Computed values

Crystal	Symmetry	Case	Functional	Result
SrMg₂Au₂	P4/mmm	-	DFT (r2SCAN)	Fermi-level DOS including spin-orbit effects 0.41 per eV per atom
Sr(PF6)F	P-1	-	DFT (r2SCAN)	dE_g/dP 62.1 meV/GPa; calculated hydrostatic deformation potential of the gap (dE_g/dlnV) -1.93 eV; calculated direct band gap deformation potential ∂Eg,dir/∂ln V -1.96 eV; bulk modulus B 31.1 GPa
BaI₄(100) surface	P1̄	17.2 Å thick layer	optB88-vdW	conduction band minimum below the vacuum level 4.36 eV
MnMoTeO6	P21212	-	r²SCAN+U+rVV10	calculated minimum direct band gap 2.47 eV
ScAsTe	P4/nmm	-	DFT (r2SCAN)	interband part of Im ε(ω) at a photon energy of 3 eV 14; interband part of Im ε(ω) at a photon energy of 5 eV 8.3
CsLi₂F₃	I4/mmm	-	hybrid DFT (HSE06)	calculated direct band gap 9.448 eV
Rb₄Pu₃HfSe₈	R3̄m	-	r²SCAN+rVV10	calculated SOC-corrected band gap 0.00 eV
Pb₂InUS₆	R3	-	r²SCAN+rVV10	V/N 25.4 Å3/atom